Calculated properties

- GaSnO(BO3) (Pnma): r2SCAN conventional cell volume (Z = 4) 338.5 Å³
- PbIn31N32 (Pm-3m): r2SCANh conventional cell volume (Z = 1) 805.8 Å³
- Rb2LuGaBr6 (R-3): PET-OMAD-S (machine-learned potential) conventional cell volume (hexagonal axes) 1026 Å³, number of formula units Z 3
- LiHTe (Pmc21): PBEsol conventional cell volume (12 atoms) 267.8 Å³
- Sr$_{4}$SiGe$_{3}$F$_{4}$ (Pm, No. 6): HSE06 conventional cell volume 249.5 Å³, number of formula units Z 1
- Si$_{5}$Sn (P3m1, No. 156): optPBE-vdW conventional cell volume 137.7 Å³, number of atoms in the cell 6, volume per atom 22.95 Å³
- Yb3Ag4 (Immm): r2SCAN conventional cell volume (Z = 2) 338.2 Å³, volume per atom 24.16 Å³
- LaMn4Sn6 (I-42m): r2SCAN conventional cell volume (Z = 2) 492.8 Å³
- CuTi$_{5}$ (Cmmm, No. 65): HSE06 conventional cell volume (Z = 2) 195.4 Å³
- Sr(OH)$_{2}$·H$_{2}$O (Imm2, No. 44): r2SCAN+rVV10 conventional cell volume 143.8 Å³, number of atoms in the cell 16
- TiBr$_{2}$Cl (Ama2, No. 40): LDA conventional cell volume 384.4 Å³, number of formula units Z 4
- AgPtRhNb (I$\bar{4}$m2, No. 119): r2SCAN conventional cell volume (8 atoms) 124.9 Å³
- ZnAl2O4 (I4/mmm): MACE-MPA-0 (machine-learned potential) conventional cell volume 154.7 Å³, number of atoms in the cell 14
- Ga$_{4}$C$_{3}$ (R$\bar{3}$m, No. 166): HSE06 conventional cell volume (hexagonal axes) 258.8 Å³, number of formula units Z 3
- Al$_{3}$InAs$_{4}$ (R3m, No. 160): PBE conventional cell volume (hexagonal axes) 599.0 Å³, number of formula units Z 3
- HfIrIn5 (P4/mmm): HSE06 conventional cell volume (Z = 1) 151.7 Å³
- K2NaMnCl6 (P21/c): r2SCAN+U conventional cell volume (Z = 2) 513.2 Å³
- Hf$_{3}$PN (Cmcm, No. 63): r2SCAN conventional cell volume 307.0 Å³, number of formula units Z 4
- MgTiN2 (R-3m): r2SCAN+rVV10 conventional cell volume (hexagonal axes, 12 atoms) 116.6 Å³
- Zn$_{2}$CaO$_{3}$ (P31m, No. 157): PET-OMAD-S (machine-learned potential) conventional cell volume 160.8 Å³, number of atoms in the cell 12
- Cu$_{3}$SrO$_{4}$ (P4/mmm, No. 123): r2SCAN conventional cell volume 106.2 Å³, number of formula units Z 1, volume per atom 13.27 Å³
- AlGa$_{4}$InAs$_{6}$ (P3m1, No. 156): r2SCAN conventional cell volume (Z = 1) 284.7 Å³
- Re$_{3}$Se$_{2}$Te$_{4}$ (P$\bar{6}$m2, No. 187): r2SCAN+rVV10 conventional cell volume (Z = 1) 223.9 Å³
- In$_{2}$CO (I$\bar{4}$2d, No. 122): SOGGA conventional cell volume (Z = 4) 258.2 Å³
- MnPtCoGe (F-43m): MACE-MPA-0 (machine-learned potential) conventional cell volume (16 atoms) 220.0 Å³, volume per atom 13.75 Å³
- cotunnite-type zirconium oxide: r2SCAN conventional cell volume 121.4 Å³, number of formula units Z 4
- UAg$_{2}$F$_{6}$ (P$\bar{6}$2m, No. 189): HISS conventional cell volume 127.1 Å³, number of formula units Z 1
- Y2FeZnC (P4/mmm): AM05 conventional cell volume 86.74 Å³, number of atoms in the cell 5
- Mo2SSe3 (P-6m2): PBE+D3(BJ) conventional cell volume 229.2 Å³, number of formula units Z 2, volume per atom 19.10 Å³
- Mn$_{2}$CoFe (F$\bar{4}$3m, No. 216): PBE conventional cell volume 182.6 Å³, number of atoms in the cell 16
- anatase titanium(IV) oxide (I4$_{1}$/amd, No. 141): r2SCAN conventional cell volume 137.5 Å³, number of formula units Z 4
- CrFe$_{2}$MgO$_{6}$ (Pna2$_{1}$, No. 33): r2SCAN conventional cell volume (Z = 4) 412.4 Å³, volume per atom 10.31 Å³